First-principles data

crystal	space group	functional	remark	result
Cd₂Al	Immm	GGA-PBEsol	-	cell volume V (6 atoms) 119.2 Å³
Ca₆CuAu₂Bi₃	Immm	HISS	-	conventional cell volume 660.9 Å³; number of atoms in the cell 24
Sr₂AlSbO₆	I4/m	HSE	-	volume of the conventional unit cell (20 atoms) 233.6 Å³
Ta₂NbSi₆	C222	CHGNet 0.3.0 (machine-learned potential)	-	cell volume 265.4 Å³; number of formula units Z 2
Fe₃Ag	Pm3̄m	EAM (force field)	-	cell volume V (4 atoms) 55.03 Å³; volume per atom 13.76 Å³
Ta₉S₅	P4/nmm	r²SCAN	-	cell volume 493.6 Å³; number of formula units Z 2
NaBC₇	P1	r²SCAN	-	unit cell volume 301.1 Å³; number of atoms in the cell 27
GaBAsSb	P3m1	GGA-PBEsol	-	unit cell volume 77.72 Å³; number of atoms in the cell 4
Ta₂Ag	Fmmm	MACE-MPA-0 (machine-learned potential)	-	volume of the conventional unit cell 217.6 Å³; number of formula units Z 4
RbNaCuAs	Ama2	PET-OMat-S (machine-learned potential)	-	unit-cell volume (16 atoms) 436.1 Å³
Heusler MnCo2Si	Fm-3m	DFT-LDA	-	conventional cell volume (Z = 4) 167.9 Å³
Pb₆SSe₂Te₃	P3m1	PET-OMat-S (machine-learned potential)	doubtful: it relaxed to a cell whose proportions differ from the given one's by over 8%	volume of the unit cell 506.0 Å³; number of formula units Z 1; volume per atom 42.17 Å³